{"compound": "HgCd2Te3", "space_group": "Cmc21", "method": "r2SCAN+rVV10", "electric field gradient V_zz at Cd [×10²¹ V/m²]": 0.118, "electric field gradient asymmetry η at the cadmium nucleus": 0.46}
{"compound": "Ba6Bi2PSe", "space_group": "P21/c", "method": "r2SCAN+rVV10", "electric field gradient V_zz at Bi [×10²¹ V/m²]": -13.0, "electric field gradient asymmetry η at the bismuth nucleus": 0.62, "absolute value of the nuclear quadrupole coupling constant of bismuth [MHz]": 132, "highest Bi NQR frequency [MHz]": 21.3, "electric field gradient V_zz at P [×10²¹ V/m²]": -1.36, "electric field gradient asymmetry η at the phosphorus nucleus": 0.95}
{"compound": "In4GeS4", "space_group": "Pa-3", "method": "r2SCAN", "electric field gradient V_zz at Ge [×10²¹ V/m²]": -0.63, "electric field gradient asymmetry η at the germanium nucleus": 0.00, "absolute value of the nuclear quadrupole coupling constant of germanium [MHz]": 3.00, "highest Ge NQR frequency [MHz]": 0.500}
{"compound": "KSeO2F", "space_group": "P21/m", "method": "r2SCAN", "electric field gradient V_zz at O [×10²¹ V/m²]": 12.3, "electric field gradient asymmetry η at the oxygen nucleus": 0.49, "absolute value of the nuclear quadrupole coupling constant of oxygen [MHz]": 7.60, "highest O NQR frequency [MHz]": 2.18, "electric field gradient V_zz at F [×10²¹ V/m²]": 15.7, "electric field gradient asymmetry η at the fluorine nucleus": 0.02}
{"compound": "C21H30AgF6Sb", "space_group": "R3", "method": "r2SCAN+rVV10", "electric field gradient V_zz at Ag [×10²¹ V/m²]": 15.5, "electric field gradient asymmetry η at the silver nucleus": 0.00, "electric field gradient V_zz at Sb [×10²¹ V/m²]": -0.27, "electric field gradient asymmetry η at the antimony nucleus": 0.00, "absolute value of the nuclear quadrupole coupling constant of antimony [MHz]": 3.60, "highest Sb NQR frequency [MHz]": 1.08}
{"compound": "NH4N2SO2F5", "space_group": "P21/m", "method": "r2SCAN+rVV10", "electric field gradient V_zz at S [×10²¹ V/m²]": -7.49, "electric field gradient asymmetry η at the sulfur nucleus": 0.04, "absolute value of the nuclear quadrupole coupling constant of sulfur [MHz]": 12.6, "highest S NQR frequency [MHz]": 6.29}
{"compound": "Th(HSO4)2(SO4)", "space_group": "P-1", "method": "r2SCAN", "electric field gradient V_zz at Th [×10²¹ V/m²]": -11.8, "electric field gradient asymmetry η at the thorium nucleus": 0.62, "absolute value of the nuclear quadrupole coupling constant of thorium [MHz]": 885, "highest Th NQR frequency [MHz]": 249}
{"compound": "Pa2Br8F", "space_group": "Immm", "method": "r2SCAN+rVV10", "electric field gradient V_zz at F [×10²¹ V/m²]": 6.22, "electric field gradient asymmetry η at the fluorine nucleus": 0.46}
{"compound": "YIr2Ga5", "space_group": "Immm", "method": "r2SCAN", "electric field gradient V_zz at Y [×10²¹ V/m²]": 12.7, "electric field gradient asymmetry η at the yttrium nucleus": 0.44}
{"compound": "MnSO4", "space_group": "Pmn21", "method": "r2SCAN+U", "electric field gradient V_zz at Mn [×10²¹ V/m²]": 3.91, "electric field gradient asymmetry η at the manganese nucleus": 0.53, "absolute value of the nuclear quadrupole coupling constant of manganese [MHz]": 31.2, "highest Mn NQR frequency [MHz]": 8.91, "electric field gradient V_zz at S [×10²¹ V/m²]": -2.02, "electric field gradient asymmetry η at the sulfur nucleus": 0.03}
{"compound": "KLiLaTe4", "space_group": "P4/nmm", "method": "r2SCAN+rVV10", "electric field gradient V_zz at K [×10²¹ V/m²]": 0.95, "electric field gradient asymmetry η at the potassium nucleus": 0.00, "absolute value of the nuclear quadrupole coupling constant of potassium [MHz]": 1.38, "highest K NQR frequency [MHz]": 0.691, "electric field gradient V_zz at Li [×10²¹ V/m²]": -0.01, "electric field gradient V_zz at La [×10²¹ V/m²]": 0.91}
{"compound": "Mg2GeBi", "space_group": "R3m", "method": "r2SCAN+rVV10", "electric field gradient V_zz at Ge [×10²¹ V/m²]": 12.7, "electric field gradient asymmetry η at the germanium nucleus": 0.00, "absolute value of the nuclear quadrupole coupling constant of germanium [MHz]": 60.2, "highest Ge NQR frequency [MHz]": 10.0, "electric field gradient V_zz at Bi [×10²¹ V/m²]": 28.6, "electric field gradient asymmetry η at the bismuth nucleus": 0.00}
{"compound": "NiCo2Te6", "space_group": "P-31m", "method": "r2SCAN+rVV10", "electric field gradient V_zz at Ni [×10²¹ V/m²]": 1.35, "electric field gradient asymmetry η at the nickel nucleus": 0.00, "absolute value of the nuclear quadrupole coupling constant of nickel [MHz]": 5.30, "highest Ni NQR frequency [MHz]": 2.65, "electric field gradient V_zz at Co [×10²¹ V/m²]": 2.03, "electric field gradient asymmetry η at the cobalt nucleus": 0.00}
{"compound": "ScW4Mo5", "space_group": "P4/mmm", "method": "r2SCAN", "electric field gradient V_zz at Sc [×10²¹ V/m²]": -0.02}
{"compound": "C20H22N2O10S2Zn", "space_group": "C2/m", "method": "r2SCAN+rVV10", "electric field gradient V_zz at N [×10²¹ V/m²]": -6.81, "electric field gradient asymmetry η at the nitrogen nucleus": 0.19, "absolute value of the nuclear quadrupole coupling constant of nitrogen [MHz]": 3.37, "highest N NQR frequency [MHz]": 2.69, "electric field gradient V_zz at Zn [×10²¹ V/m²]": -5.77, "electric field gradient asymmetry η at the zinc nucleus": 0.13}
{"compound": "C14H18CuN4O14", "space_group": "P-1", "method": "r2SCAN+rVV10", "electric field gradient V_zz at Cu [×10²¹ V/m²]": -16.3, "electric field gradient asymmetry η at the copper nucleus": 0.35, "absolute value of the nuclear quadrupole coupling constant of copper [MHz]": 86.6, "highest Cu NQR frequency [MHz]": 44.2}
{"compound": "C6H8CaN2O8S2", "space_group": "P-1", "method": "r2SCAN+rVV10", "electric field gradient V_zz at Ca [×10²¹ V/m²]": 1.70, "electric field gradient asymmetry η at the calcium nucleus": 0.42, "absolute value of the nuclear quadrupole coupling constant of calcium [MHz]": 1.68, "highest Ca NQR frequency [MHz]": 0.354}
{"compound": "Tl2B2Se7", "space_group": "C2/c", "method": "r2SCAN+rVV10", "electric field gradient V_zz at Tl [×10²¹ V/m²]": 4.37, "electric field gradient asymmetry η at the thallium nucleus": 0.35, "electric field gradient V_zz at B [×10²¹ V/m²]": 0.168, "electric field gradient asymmetry η at the boron nucleus": 0.71, "absolute value of the nuclear quadrupole coupling constant of boron [MHz]": 0.165, "highest B NQR frequency [MHz]": 0.089}
{"compound": "LaYGaGe", "space_group": "Amm2", "method": "r2SCAN", "electric field gradient V_zz at Ga [×10²¹ V/m²]": -6.17, "electric field gradient asymmetry η at the gallium nucleus": 0.73, "absolute value of the nuclear quadrupole coupling constant of gallium [MHz]": 25.5, "highest Ga NQR frequency [MHz]": 13.8, "electric field gradient V_zz at Ge [×10²¹ V/m²]": -4.99, "electric field gradient asymmetry η at the germanium nucleus": 0.98}
{"compound": "NbO2F", "space_group": "P212121", "method": "r2SCAN", "electric field gradient V_zz at Nb [×10²¹ V/m²]": -7.05, "electric field gradient asymmetry η at the niobium nucleus": 0.09, "absolute value of the nuclear quadrupole coupling constant of niobium [MHz]": 54.6, "highest Nb NQR frequency [MHz]": 9.09, "electric field gradient V_zz at F [×10²¹ V/m²]": 8.62, "electric field gradient asymmetry η at the fluorine nucleus": 0.41}
{"compound": "TiWN2", "space_group": "P4/mmm", "method": "r2SCAN", "electric field gradient V_zz at Ti [×10²¹ V/m²]": 1.18, "electric field gradient asymmetry η at the titanium nucleus": 0.00, "absolute value of the nuclear quadrupole coupling constant of titanium [MHz]": 7.04, "highest Ti NQR frequency [MHz]": 1.51, "electric field gradient V_zz at W [×10²¹ V/m²]": -8.32, "electric field gradient asymmetry η at the tungsten nucleus": 0.00}
{"compound": "K3BP2", "space_group": "C2/c", "method": "r2SCAN+rVV10", "electric field gradient V_zz at B [×10²¹ V/m²]": -2.92, "electric field gradient asymmetry η at the boron nucleus": 0.00, "absolute value of the nuclear quadrupole coupling constant of boron [MHz]": 2.86, "highest B NQR frequency [MHz]": 1.43, "electric field gradient V_zz at P [×10²¹ V/m²]": -2.09, "electric field gradient asymmetry η at the phosphorus nucleus": 0.06}
{"compound": "LaNiPtGa2", "space_group": "P4/nmm", "method": "r2SCAN", "electric field gradient V_zz at La [×10²¹ V/m²]": 1.93, "electric field gradient asymmetry η at the lanthanum nucleus": 0.00, "absolute value of the nuclear quadrupole coupling constant of lanthanum [MHz]": 9.60, "highest La NQR frequency [MHz]": 2.06, "electric field gradient V_zz at Ni [×10²¹ V/m²]": -2.07, "electric field gradient asymmetry η at the nickel nucleus": 0.00}
{"compound": "CaAuGa4", "space_group": "Cmcm", "method": "r2SCAN", "electric field gradient V_zz at Ca [×10²¹ V/m²]": 1.87, "electric field gradient asymmetry η at the calcium nucleus": 0.28, "absolute value of the nuclear quadrupole coupling constant of calcium [MHz]": 1.84, "highest Ca NQR frequency [MHz]": 0.391}